{"compound": "Zr6IrAs2", "space_group": "P-62m", "method": "r2SCAN", "energy above hull [meV/atom]": 19, "cohesive energy [eV/atom]": 6.16, "states at Fermi level [per eV per atom]": 0.78, "unenhanced Sommerfeld coefficient [mJ/(mol K²)]": 16.47, "density [g/cm³]": 8.18, "formation energy with spin-orbit coupling [eV/atom]": -0.936}